First-principles data

Compound & Space group & Theory & Electronic permittivity & Lowest optical vibration at Γ [cm⁻¹] & Highest vibration at Γ, with the longitudinal shift [cm⁻¹] & Mean frequency of the polar vibrations [cm⁻¹] \\
\hline
Y$_{2}$ZrO$_{5}$ & P2$_{1}$/c, #14 & DFT-r2SCAN & 4.21 & 76 & 741 & 122 \\